Computed values

| Crystal | Space group | System | Theory | Result |
|---|---|---|---|---|
| rubidium auride | Fm-3m | temperature: 300, bands: hse06, carriers: holes, doping: 19 | AMSET without the carriers' screening of phonons (r²SCAN's bands fitted to HSE06's, with spin-orbit coupling) | share of polar phonons in the pure crystal's scattering of holes at 300 K 72 %; rate at which polar phonons scatter holes in the pure crystal at 300 K 312.7 per ps; Seebeck coefficient with 10¹⁹ holes per cm³ at 300 K by AMSET 449 μV/K |
| Cu2CdSiSe3S | Cm | - | AMSET without the carriers' screening of phonons (r²SCAN's bands fitted to HSE06's, with spin-orbit coupling) | share of polar phonons in the pure crystal's scattering of holes at 300 K 97 %; ratio of the best axis's peak power factor with holes at 300 K by AMSET to the worst axis's at that doping 1.8; peak power factor with holes at 300 K by AMSET along the best axis 11.9 μW/(cm K²); conductivity with 10¹⁹ holes per cm³ at 300 K by AMSET 65 S/cm; mobility with 10¹⁹ holes per cm³ at 300 K by AMSET 41 cm²/(V s) |